{"compound": "cubic O₃Sc₂", "system": "point defect V_O", "method": "r2SCAN with HSE06 band edges", "emission FWHM at room temperature for hole capture in charge state +1 [eV]": 0.69}
{"compound": "AsIn₂P", "space_group": "P-4m2", "system": "point defect P_In", "method": "r2SCAN+rVV10 with HSE06 band edges", "emission FWHM at room temperature for hole capture in charge state +1 [eV]": 0.25}
{"compound": "strontium indium tantalum oxide Sr₂InTaO₆", "space_group": "C2/m", "system": "point defect V_Sr", "method": "r2SCAN with HSE06 band edges", "remark": "further charges may be stable", "emission bandwidth at room temperature for electron capture by a center of charge -1 [eV]": 0.70}
{"compound": "potassium aluminum phosphide K₃AlP₂", "space_group": "P-1", "system": "point defect Al_P, site multiplicity 2, Wyckoff letter i, coordinates 0.5, 0.83, 0.32", "method": "r2SCAN+rVV10 with HSE06 band edges", "emission FWHM at room temperature for hole capture in charge state -1 [eV]": 0.31}
{"compound": "monoclinic O₂Zr", "space_group": "P2₁/c", "system": "point defect C_Zr", "method": "DD-RSH-CAM", "emission bandwidth at room temperature for electron capture by a center of charge +1 [eV]": 0.78}